Calculated properties

crystal, symmetry, functional, result
Cu-Al compound CuAl5, No. 47, EAM (force field), conventional cell volume (6 atoms) 95.42 Å³
rubidium magnesium phosphide RbMgP, No. 129, HSE06 hybrid DFT, unit cell volume 160.8 Å³; number of formula units Z 2
SiZr2TiO8, I-4, SevenNet-0 (machine-learned potential), unit cell volume (Z = 2) 254.3 Å³
Co-Ni-Fe-Cu compound CoNiFeCu, No. 25, EAM (force field), cell volume (8 atoms) 91.31 Å³
GeSc2Te4, No. 160, rVV10, "conventional cell volume (hexagonal axes, 21 atoms) 635.4 Å³; volume per atom 30.26 Å³"
matlockite (ClFPb), No. 129, PET-OMAD-S (machine-learned potential), cell volume 119.2 Å³; number of atoms in the cell 6
zirconium oxide Zr2O, No. 136, DFT (PBEsol), unit cell volume (6 atoms) 93.56 Å³
calcium yttrium carbide CaYC4, No. 65, HSEsol, cell volume V 169.6 Å³; number of formula units Z 2; volume per atom 14.13 Å³
zirconium silicide ZrSi, No. 65, WC, unit cell volume (Z = 2) 70.90 Å³
Nb-Ru-Co compound NbRu2Co, No. 123, rSCAN, cell volume V 54.84 Å³; number of atoms in the cell 4
MnNi3, Cmmm, r2SCAN meta-GGA, unit cell volume 90.08 Å³; number of atoms in the cell 8; volume per atom 11.26 Å³
Ca-Ag-Au-In compound Ca6AgAuIn4, No. 139, DFT (PBEsol), volume of the unit cell 623.4 Å³; number of formula units Z 2
lutetium indium niobium oxide LuInNb2O8, No. 8, r2SCAN meta-GGA, cell volume 348.9 Å³; number of formula units Z 2
Co-Os-Ga compound CoOs3Ga, No. 8, r2SCAN meta-GGA, cell volume (Z = 2) 133.4 Å³
Ba-Ir-In compound BaIrIn6, No. 71, r2SCAN meta-GGA, cell volume V 434.2 Å³; number of formula units Z 2
Ca-Zn-Ga compound Ca7Zn4Ga4, No. 71, r²SCAN+rVV10, unit cell volume (30 atoms) 739.2 Å³; volume per atom 24.64 Å³
Hf3O8Si, No. 10, DFT (PBE), unit cell volume 139.6 Å³; number of formula units Z 1; volume per atom 11.64 Å³
Al, No. 223, OFR2, volume of the conventional unit cell (8 atoms) 130.0 Å³
Cl2GeSc2, No. 166, rev-vdW-DF2, volume of the unit cell (hexagonal axes) 331.7 Å³; number of formula units Z 3
CaCuGe2Si, No. 107, PET-OMat-S (machine-learned potential), volume of the conventional unit cell 188.0 Å³; number of atoms in the cell 10
calcium nickel platinum oxide CaNi2PtO6, No. 5, r2SCAN meta-GGA, cell volume V (Z = 2) 244.0 Å³
ZrIr3B, Pm-3m, r2SCAN meta-GGA, unit cell volume 71.45 Å³; number of formula units Z 1
AgC32Co8Li7O32, No. 8, r2SCAN meta-GGA, unit cell volume 2659 Å³; number of atoms in the cell 160
NiOs2PdSn4Ta4, No. 82, DFT (PBEsol), unit-cell volume (Z = 2) 459.0 Å³; volume per atom 19.13 Å³